- tetragonal AgAlS₂ (110) with a cubic GaP (110) overlayer: r2SCAN+rVV10 work of separation 0.73 J/m², shortest distance across 2.22 Å, interface dipole -0.09 eV
- cubic FeInRhZr (F4̄3m, No. 216): r²SCAN theoretical band gap 0.00 eV
- beta-digallium triselenide: r²SCAN vibrational free energy (50 K) 29 meV/atom, vibrational free energy (100 K) 24 meV/atom, vibrational free energy (200 K) 2 meV/atom, vibrational free energy (298 K) -30 meV/atom, vibrational free energy (600 K) -173 meV/atom, vibrational free energy (1000 K) -421 meV/atom
- orthorhombic Pb₂SSe₂Zn (Imm2, No. 44): MACE-MPA-0 (machine-learned potential) volume 28.5 Å³/atom
- tetragonal MgAs₄ (101) with an orthorhombic Ag₂O₃ (010) overlayer: r2SCAN+rVV10 work of separation 4.70 J/m², shortest distance across 1.67 Å, interface dipole 1.50 eV
- Tl3IBr2 (P-3m1): HSE06 theoretical band gap 2.64 eV
- monoclinic CoIr₆Pt (C2/m, No. 12): r²SCAN states at the Fermi level 0.94 per eV per atom
- tetragonal HgTe₂Zn (P4̄m2, No. 115): r2SCAN+rVV10 bulk modulus 48 GPa
- orthorhombic potassium arsenite (KAsO₂) (Pbcm, No. 57): r²SCAN isochoric specific heat at 298 K 0.560 J/(g K)
- cubic magnesium iron hexahydride (Mg₂FeH₆) (Fm3̄m, No. 225), sheared by +2.25% between the [110] and [001] axes: PBE0 theoretical band gap 4.65 eV
- NiSeO4 (Cmcm): HSE06 (remark: with a line 78% as strong at 916 cm⁻¹) frequency of the strongest Raman line in HSE06 822 cm⁻¹
- CuSnH2F8 (P-1): r2SCAN+rVV10 hole mass (at 4° from c) 17 m_e
- CsLiHgSe2 (I-4m2): rSCAN formation energy -1.05 eV/atom
- rhombohedral bismuth orthoborate (BiBO₃) (R3m, No. 160): r2SCAN + SOC r2SCAN gap with the coupling 3.12 eV
- trigonal bismuth telluride iodide (BiTeI) (P3m1, No. 156), (011̄3) surface: r2SCAN+D4 (remark: may be polar) surface energy 0.29 J/m2
- LaBiS3 (P21/m): r2SCAN + SOC (remark: The undoped crystal's own electrons and holes change the coefficient by 10 μV/K or more up to 10¹⁸ per cm³ at 900 K, and the second set's often at heavier doping and lower temperature too. Those values hang on the gap, and on giving electrons and holes the same relaxation time. r2SCAN usually makes a gap too narrow. HSE06 gives these bands a gap of 1.32 eV) undoped Seebeck coefficient (600 K) -360 μV/K, undoped Seebeck coefficient (900 K) -214 μV/K